Simulation summary

According to r²SCAN, orthorhombic LuCuS₂ (Pnma) has a unit cell volume (Z = 4) of 315.0 Å³.
At the r²SCAN level, tetragonal HfTi₂Os₃ (P4/mmm) shows a volume of the unit cell of 92.76 Å³ and a number of formula units Z of 1.
At the LDA level, monoclinic Cu₃Au₂Sn (C2) shows a cell volume of 174.7 Å³ and a number of formula units Z of 2.
At the r2SCAN+rVV10 level, monoclinic InNbMoO₇ (P2₁/m) shows a unit cell volume (20 atoms) of 260.4 Å³ and a volume per atom of 13.02 Å³.